First-principles data

cubic lithium tantalate in Pm-3m, cubic by hybrid DFT (HSE06) (remark: doubtful) => effective mass of electrons 0.41 m0
monoclinic Zn$_{6}$PdTi in C2/m, monoclinic by DFT (r2SCAN) => formation energy per atom -0.19 eV/atom